hexagonal Hf$_{4}$C$_{2}$GeZn [P-6m2] by DFT (r2SCAN) -> heat of formation -0.78 eV per atom